Computed values

Formula; Space group; Case; Functional; Calculated lowest direct bandgap [eV]
ε-oxygen; C2/m, No. 12; at 6 GPa; CAM-B3LYP; 4.619
Na2TlAs (010); P21/m, No. 11; 11.3 Å film; HSE06; 1.196